First-principles data

Q: What does r²SCAN with HSE06 band edges give for interstitial Co in beta-Ga2O3 (space group C2/m) (in the growth that favours it most) (remark: further charges may be stable)?
A: The E$_{f}$(q = +4, E$_{F}$ = E$_{VBM}$) is -4.73 eV, the E$_{f}$(q = +3, E$_{F}$ = E$_{VBM}$) is -3.92 eV, the E$_{f}$(q = +1, E$_{F}$ = E$_{VBM}$) is 0.33 eV, the E$_{f}$(q = 0, E$_{F}$ = E$_{VBM}$) is 4.37 eV and the E$_{f}$(q = -1, E$_{F}$ = E$_{VBM}$) is 8.96 eV.

Q: What does r²SCAN give for MgNb2N4 (space group P41212)?
A: The E$_{f}$ is -1.1 eV/atom.

Task: estimate the r²SCAN result for Zr$_{8}$C$_{4}$O (space group P-4m2) ((001) biaxial strain, ε = +1%).
Answer: length of lattice vector a 4.683 Å, unit cell dimension c 9.521 Å, D$_{calc}$ 6.314 g cm⁻³, nearest-neighbor distance averaged over all atoms 2.272 Å, minimum first-shell coordination distance d$_{min}$ of C 2.197 Å and first-shell C bond distance (max.) 2.346 Å

Task: estimate the r²SCAN result for o-Fe$_{7}$C$_{3}$ (space group Pnma).
Answer: C44 100 GPa, C55 88.5 GPa and C66 66.9 GPa

Task: estimate the r²SCAN+rVV10 result for a-As$_{15}$Ge$_{24}$S$_{32}$Te$_{29}$ (remark: a learned potential made the glass; this method failed its lab check; its conductivities tend to be low).
Answer: harmonic (Allen-Feldman) thermal conductivity at 100 K 0.128 W m⁻¹ K⁻¹, harmonic (Allen-Feldman) thermal conductivity at 150 K 0.136 W m⁻¹ K⁻¹, harmonic (Allen-Feldman) thermal conductivity at 200 K 0.140 W m⁻¹ K⁻¹, harmonic (Allen-Feldman) thermal conductivity at 250 K 0.142 W m⁻¹ K⁻¹, harmonic (Allen-Feldman) thermal conductivity at 400 K 0.144 W m⁻¹ K⁻¹ and harmonic (Allen-Feldman) thermal conductivity at 500 K 0.145 W m⁻¹ K⁻¹

Q: What does r²SCAN give for PdCu$_{7}$Zn$_{4}$ (space group P-1)?
A: The average QTAIM atomic volume of Pd is 16.1 Å3, the average QTAIM atomic volume of Cu is 12.1 Å3 and the average QTAIM atomic volume of Zn is 12.2 Å3.

Q: What does r²SCAN give for La$_{6}$MgGe$_{2}$S$_{14}$ (space group P3)?
A: The main component V$_{zz}$ of the EFG tensor at Mg is 0.22 ×10²¹ V/m², the EFG asymmetry (Mg) is 0.00, the Mg quadrupolar coupling constant C$_{Q}$ (absolute value) is 1.04 MHz and the frequency of the uppermost Mg NQR line is 0.311 MHz.

Task: estimate the r²SCAN+rVV10 result for SrCa$_{2}$YTe$_{4}$ (space group P2/m) (remark: metallic, and in good metals electrons carry most of the heat).
Answer: Pugh ratio (K/G) 1.62, v$_{l}$ 4.11 km s⁻¹, v$_{t}$ 2.39 km s⁻¹, average sound velocity 2.65 km s⁻¹, Debye temperature (Θ$_{D}$) 249 K and minimum lattice thermal conductivity 0.49 W m⁻¹ K⁻¹